Calculated properties

We ran SCAN+rVV10 on trigonal ordered Hf₀.₂₅Zr₀.₂₅Ti₀.₅S₂ [P3m1, No. 156] and found that its unit cell volume (12 atoms) is 250.0 Å³.